Calculated properties

OFR2 gives gupeiite (Fe3Si) a lattice constant a of 5.541 Å. In experiments on it, a = 5.655 Å (BiF3 type (D03)).